Calculated properties

GaRuO4 (gallium ruthenium oxide) (space group No. 14), Ru(3d) photoemission peak, reference: ruthenium, in space group 194
functional: r2SCAN
core-level binding energy shift due to initial-state effects: 1.55 eV

Cu3B7O13Cl (space group F-43c), Cu 2p core level, reference: copper, in space group 225
functional: r2SCAN
remark: Divalent Cu's line probably comes out about 2 eV too low, so even the shift's sign may be wrong
core-level binding energy shift due to initial-state effects: -0.40 eV

LaNiIrO6 (space group P312), La 3d core level, reference: fcc lanthanum, in space group 225
functional: r2SCAN
core-level binding energy shift due to initial-state effects: -2.25 eV
final-state contribution to the core-level shift: 2.47 eV

CsCrCl3 (space group C2/c), Cr 2p core level, reference: chromium, in space group 229
functional: r2SCAN
core-level binding energy shift due to initial-state effects: -1.84 eV

Ni2GeO4 (nickel germanate) (space group No. 227), Ni(2p) photoemission peak, reference: NiAl, in space group 221
functional: r2SCAN
core-level binding energy shift due to initial-state effects: -0.71 eV